Compound, Symmetry, Functional, Magnetic moment [μB per formula unit]
CrNi₆Ga, P4/mmm, r2SCAN, 1.4